First-principles data

HSEsol run on (100)-oriented CsCNSe surface (space group Pnma), film 12.1 angstroms in thickness finished: calculated lowest direct bandgap = 4.712 eV
r2SCAN run on CsSi(P2O7)F (space group P2_1) finished: average second-order on-site IFC of Cs atoms = 30 N/m, average second-order on-site IFC of Si atoms = 511 N/m, average second-order on-site IFC of P atoms = 1060 N/m, average second-order on-site IFC of O atoms = 409 N/m, average second-order on-site IFC of F atoms = 186 N/m
r2SCAN with HSE06 band edges run on largely disordered Zr3Al–amorphous HfO2 interface, with 7 O/nm² at the interface (remark: a learned potential made the glass; doubtful) finished: Schottky barrier height for holes = 4.486 eV
r2SCAN run on La3Cu3Ga2 (space group Cmcm) finished: electronic DOS at the Fermi energy = 0.96 per eV per atom
r2SCAN run on ordered Cu4Se1.5S1.5 (space group R-3m) finished: electric field gradient Vzz at Se = 18.0 ×10²¹ V/m², selenium electric field gradient (EFG) asymmetry parameter = 0.21
r2SCAN run on Zr4HgC2Bi (space group P-6m2) finished: calculated energy gap = 0.00 eV
r2SCAN+rVV10 run on La2Se3 (space group P-3m1) finished: effective mass of holes in the a–b plane = 0.57 mₑ, m*h,∥c = 0.38 mₑ
PBEsol run on HfZr2Ti3N6 (space group C2/m) (remark: doubtful: it relaxed to a cell whose proportions differ from the given one's by over 8%) finished: vL (polycrystal) = 8.086 km/s, transverse elastic wave velocity in the polycrystal = 4.711 km/s, θD from elastic constants = 710.4 K
r2SCAN+rVV10 run on La2AgSb (space group P4/mmm) finished: real permittivity ε′ at 633 nm = 1.2, dielectric loss factor ε″ at 633 nm wavelength = 12
r2SCAN run on MgSnAt4, neutral vacancy on the astatine sublattice (next to 1 Mg and 2 Sn) in a sheet, 36-atom supercell, elemental reference states finished: E_form = 2.25 eV
r2SCAN run on Cr2MnGeN (space group Pmm2) finished: logarithmic volume derivative of the magnetic moment = 1.00, bulk modulus (K) = 110 GPa
r2SCAN+U+rVV10 run on Mn(SO4)2 (space group P-3) (remark: the magnetic order is undecided) finished: largest atom-resolved magnetic moment = 2.67 Bohr magnetons, μ0M = 0.27 T, E(lowest non-FM order) − E(FM) = 0.0 meV per magnetic atom
r2SCANh run on Ba12Sr4PbTi15O48 (space group R3m) finished: calculated energy gap = 3.64 eV
r2SCAN+rVV10 with HSE06 band edges run on rhombohedral B6O(10-11)/orthorhombic RuAs2(010) interface finished: band offset VBM(B6O) − VBM(RuAs2) = -0.0232 eV, band offset CBM(B6O) − CBM(RuAs2) = 1.78 eV
r2SCAN+U run on CuMnO2 (space group C2/c) finished: E(lowest non-altermagnetic order) − E(lowest altermagnetic order) = -10.3 meV per magnetic atom
r2SCAN run on (111)-oriented Ga4As3N surface (space group P-43m), top layer a half-occupied layer of Ga, then As3N finished: vacuum work function = 5.63 eV
HSE06 run on Ag2BeGeSe4 (space group I-4) finished: calculated energy gap = 1.69 eV
r2SCAN run on ScZr3Rh12 (space group P4/mmm) finished: Sc-3d N(EF) per eV per Sc atom = 0.53, Zr-4d N(EF) per eV per Zr atom = 0.60, Rh-4d N(EF) per eV per Rh atom = 0.74
r2SCAN run on InVO4-V (remark: has imaginary modes) finished: min. phonon freq. (imag. as negative) = -40 cm^-1, frequency of the highest phonon mode = 876 cm^-1, highest LO phonon frequency at Γ = 863 cm^-1
r2SCAN+rVV10 run on AgBiSnSe4 (space group Imma) finished: electric field gradient Vzz at Sn = -6.13 ×10²¹ V/m², tin electric field gradient (EFG) asymmetry parameter = 0.29
r2SCAN run on Sc7Au2Te2 (space group Imm2) finished: bulk modulus B0 = 79 GPa
r2SCAN run on HoCoSi (space group Pnma) finished: electronic DOS at the Fermi energy = 0.67 per eV per atom
r2SCAN+rVV10 run on ordered Hg0.5Cd0.5Cl (space group R-3m) finished: effective mass of electrons in the (001) plane = 0.39 mₑ, electron mass parallel to the c-axis = 0.29 mₑ
Boltzmann equation in PET-OMat, on a structure that the potential relaxed and DFT didn't, with Zn's mass set to 9 run on CsTbZnSe3 (space group Cmcm), temperature: 300, mass of: Zn, mass: 9.0 finished: coherence fraction κC/κL at 300 K (MLIP, BTE, one element's mass changed) = 6.64 %, relative contribution of four-phonon processes to the scattering of heat-carrying modes at 300 K, from the Boltzmann transport equation with a machine-learned potential and one element's atomic mass modified = 17.1 %, mean free path above which phonons carry half of the heat at 300 K (Boltzmann transport equation, machine-learned potential, altered mass for one element) = 7.8 nm, κL along a at 300 K (MLIP + BTE, one element's mass changed) = 1.67 W/mK, lattice thermal conductivity along the b axis at 300 K from the Boltzmann transport equation using a machine-learning potential with the atomic mass of one element changed = 0.38 W/mK, κ_lat,c (300 K, BTE, ML potential, mass substitution on one element) = 0.97 W/mK
r2SCAN run on Sr3Mg2Au4 (space group C2/m) finished: intraband plasma frequency = 3.95 eV, r.m.s. Fermi speed = 5.58 ×10⁵ m/s, ρ0 × λ = 19.1 ×10⁻¹⁶ Ω m², minimum plasma energy ħω_p = 3.39 eV, ωp,max = 4.36 eV, electrical resistivity times electron mean free path (ρ·λ) for transport along the best axis = 16.4 ×10⁻¹⁶ Ω m²
EAM (force field) run on Co7Cu (space group Fm-3m) finished: lowest Γ-point phonon frequency excluding acoustic modes (imaginary reported as negative) = 126.5 cm^-1
r2SCAN run on Al3B2P4As (space group Cm) (remark: doubtful) finished: electron effective mass m* = 0.37 mₑ
Boltzmann equation in r2SCAN, with Ba's mass set to 87.6 run on Ba2AlTaO6 (space group Fm-3m), temperature: 300, grain: 20, mass of: Ba, mass: 87.6 finished: orientationally averaged lattice thermal conductivity κ_lat with boundary scattering in 20 nm grains and the mass of one element changed (r²SCAN-BTE, T = 300 K) = 3.61 W/mK
r2SCAN+rVV10 run on Pnma YF3(101) on Pm-3m NiAl(111) (remark: an idealized interface; this method failed its lab check) finished: frozen-ion inverse interfacial capacitance = 0.7 m²/F, additional equivalent oxide thickness (EOT) with clamped ions = 0.2 Å
r2SCAN run on Gd3FeGaS7 (space group P6_3) finished: electric field gradient Vzz at Ga = -0.36 ×10²¹ V/m², gallium electric field gradient (EFG) asymmetry parameter = 0.08, absolute value of the nuclear quadrupole coupling constant of gallium = 1.48 MHz, highest zero-field quadrupole resonance frequency of the Ga nuclei = 0.740 MHz
MS-B86bl run on Ti2MnVPt4 (space group Cmmm) finished: net spin moment = 0.75 μB per atom
r2SCAN+rVV10 with HSE06 band edges run on ordered Hg0.25Cd0.75Te (space group P-43m), tellurium-on-cadmium antisite (remark: further charges may be stable) finished: (+2/+1) CTL above the VBM = 0.18 eV, (+2/+1) CTL below the CBM = 0.94 eV, (+1/0) CTL above the VBM = 0.38 eV, donor ionization energy (+1/0) = 0.74 eV, (0/−2) CTL above the VBM = 1.10 eV, (0/−2) CTL below the CBM = 0.02 eV